Cu$_{2}$Pd$_{3}$ (space group R-3m, no. 166) by EAM (force field) -> elastic constant C44 36.59 GPa, Poisson's ratio (Hill average) 0.383, longitudinal speed of sound in a polycrystal 4.558 km/s, transverse speed of sound in a polycrystal 1.982 km/s, elastic Debye temperature 277.7 K
B2 AlRh by DFT (PBEsol) -> elastic constant C44 120.1 GPa, Poisson's ratio (Hill average) 0.297, longitudinal speed of sound in a polycrystal 6.496 km/s, transverse speed of sound in a polycrystal 3.493 km/s, elastic Debye temperature 492.1 K
Ta$_{4}$Ti (space group R-3m, no. 166) by EAM (force field) -> elastic constant C44 53.51 GPa, Poisson's ratio (Hill average) 0.337, longitudinal speed of sound in a polycrystal 4.176 km/s, transverse speed of sound in a polycrystal 2.072 km/s, elastic Debye temperature 264.6 K
Ni$_{2}$Ta$_{5}$ (space group I4/mmm, no. 139) by SevenNet-0 (machine-learned potential) -> elastic constant C44 36.03 GPa, Poisson's ratio (Hill average) 0.424, longitudinal speed of sound in a polycrystal 4.213 km/s, transverse speed of sound in a polycrystal 1.526 km/s, elastic Debye temperature 204.2 K